[HSEsol] Ba8Bi15O48P [P312, trigonal]: cell volume (72 atoms) = 1187 Å³, volume per atom = 16.49 Å³